First-principles data

We ran SevenNet-l3i5 (machine-learned potential) on Ca2Ag3Ga (R-3m) and found that its unit cell volume (hexagonal axes, Z = 3) is 392.4 Å³ and its volume per atom is 21.80 Å³. When RuIrNi2Cu8 (I4/mmm, tetragonal) is calculated with HSE06, the volume of the conventional unit cell (24 atoms) is 288.4 Å³ and the volume per atom is 12.02 Å³.